Calculated properties

HSE06 + SOC predicts that conduction-band electrons in BiCaO3 [P2_1/c, No. 14] has a largest ratio of power factor to scattering time at 300 K with a thermopower of at least 100 μV/K in magnitude of 3.7 ×10¹⁰ W/(m K² s) and a largest ratio of power factor to scattering time at 600 K with a thermopower of at least 100 μV/K in magnitude of 25 ×10¹⁰ W/(m K² s).